DFT results

1. BeHg4Se3TeS in C2, #5: DFT-PBEsol mixing energy relative to BeHg4Se3Te2 and BeHg4Se3S2 in the Imm2 structure -0.038 meV/atom